{"compound": "ThPdPb", "space_group": "F-43m", "system": "neutral Pd vacancy, 24-atom cell, from the pure elements", "method": "DFT-PBEsol", "formation energy [eV]": 2.0}